* MnZn2WO6 [R3], Ag substituting for Mn, 1 in 4: DFT-PBEsol (remark: not the ground state) net spin moment of the cell 14 μB, largest spin moment on one atom 3.796 μB
* thortveitite (scandium disilicate) [#12], Sr_Sc center, substituted fraction x = 1/6: DFT-PBEsol net spin moment of the cell 0.999 μB, largest spin moment on one atom 0.163 μB
* NbOCl2Br [#5], Se_Br center, substituted fraction x = 1/6: r2SCAN+D3(BJ) net spin moment of the cell 1 μB, largest spin moment on one atom 0.608 μB
* Al3Ga4As7 [#5], neutral V_Al center (site 1 of 2), 28 atoms per supercell: DFT (LDA) (remark: doubtful: the moment doesn't fit the electron count, so bands are partly filled on this k-mesh) net spin moment of the cell 0.513 μB, largest spin moment on one atom 0.110 μB
* Cd7Se2Te5 [#160], neutral H_i center, 42 atoms per supercell: DFT (r2SCAN) (remark: doubtful: the moment doesn't fit the electron count, so bands are partly filled on this k-mesh) net spin moment of the cell 0.778 μB, largest spin moment on one atom 0.056 μB
* VHfBr6 [#162], S_Br center, substituted fraction x = 1/18: HLE16 net spin moment of the cell 8 μB, largest spin moment on one atom 2.922 μB
* scheelite-type BaWO4 [I41/a], Ti substituting for W, 1 in 8: OFR2 net spin moment of the cell 2.002 μB, largest spin moment on one atom 0.396 μB
* AlGa7Te2Se6 [#156], Cl_Se center (site 5 of 6), substituted fraction x = 1/18: DFT (LDA) (remark: doubtful) net spin moment of the cell 0.001 μB, largest spin moment on one atom 0.000 μB
* Zr3VTe8 [R-3m], Sb substituting for Te (next to 1 V and 2 Zr), 1 in 16: HSE06+D3(BJ) net spin moment of the cell 3.6 μB, largest spin moment on one atom 2.072 μB
* NbSr3LiO6 [#167], Pt_Li center, substituted fraction x = 1/4: DFT (r2SCAN) net spin moment of the cell 0.999 μB, largest spin moment on one atom 0.647 μB
* ZnGa2O4 [Imma], neutral Zn vacancy, 28-atom cell: DFT (r2SCAN) (remark: doubtful) net spin moment of the cell 2 μB
* RhKRb2Cl6 [#164], S_Cl center, substituted fraction x = 1/18: N12 net spin moment of the cell 1 μB, largest spin moment on one atom 0.419 μB
* NiFrBr3 [#194], neutral Fr_i center, 30 atoms per supercell: DFT (r2SCAN) net spin moment of the cell 11 μB, largest spin moment on one atom 1.551 μB
* Rb3WO3F3 [R3], N substituting for O, 1 in 9: DFT-PBEsol net spin moment of the cell 1 μB
* K2NiF4-type Ca2SiO4 [I4/mmm], Mo substituting for Si, 1 in 5: r2SCAN+rVV10 net spin moment of the cell 2 μB, largest spin moment on one atom 1.159 μB
* rubidium copper trichloride [#139], neutral V_Rb center, 40 atoms per supercell: DFT-PBEsol (remark: doubtful: the moment doesn't fit the electron count, so bands are partly filled on this k-mesh) net spin moment of the cell 0.555 μB, largest spin moment on one atom 0.076 μB
* CrIn2TeO8 [#65], Br_O center (next to 1 Cr), substituted fraction x = 1/16: SCAN+rVV10 net spin moment of the cell 5 μB, largest spin moment on one atom 2.692 μB
* chalcopyrite cadmium germanium phosphide [#122], Ni_Ge center, substituted fraction x = 1/8: DFT (r2SCAN) net spin moment of the cell 2 μB, largest spin moment on one atom 0.848 μB
* ordered CdSe0.5Te0.5 [#26], Sb_Se center, substituted fraction x = 1/8: DFT (LDA) (remark: doubtful: the moment doesn't fit the electron count, so bands are partly filled on this k-mesh) net spin moment of the cell 0.750 μB, largest spin moment on one atom 0.336 μB
* ordered AlAs0.2Sb0.8 [#44], neutral V_Sb center (site 1 of 2), 50 atoms per supercell: DFT-PBEsol (remark: doubtful: the moment doesn't fit the electron count, so bands are partly filled on this k-mesh) net spin moment of the cell 0.576 μB, largest spin moment on one atom 0.069 μB
* Sr3CaS4 [P4/mmm], N substituting for S (next to 6 Sr), 1 in 16: rev-vdW-DF2 net spin moment of the cell 1.002 μB, largest spin moment on one atom 0.535 μB
* AlAgGeSe4 [#82], neutral Ag_Ge center, 35 atoms per supercell: r2SCAN+D3(BJ)-ATM net spin moment of the cell 1.03 μB, largest spin moment on one atom 0.113 μB
* ZrCs2Cl4Br2 [#12], neutral V_Cs center, 36 atoms per supercell: vdW-DF-C09 net spin moment of the cell 0.907 μB, largest spin moment on one atom 0.100 μB
* rhombohedral cadmium metastannate, Y_Sn center, substituted fraction x = 1/8: DFT-PBEsol net spin moment of the cell 1 μB, largest spin moment on one atom 0.088 μB